Simulation summary

- defect chalcopyrite CdIn₂Te₄, evaluated at temperature T = 300 K: r2SCAN+rVV10 cubic anharmonic force as a percentage of the harmonic force at classical thermal displacements 20, four-phonon percentage of the total scattering rate of heat-carrying phonons 13, off-diagonal contribution to lattice thermal conductivity in percent 2
- wilhelmkleinite (ZnFe₂(AsO₄)₂(OH)₂), (001)-oriented surface, top layer O, then a half layer of Fe₂O₂ and AsO: r2SCAN+U surface energy σ 0.63 J m-2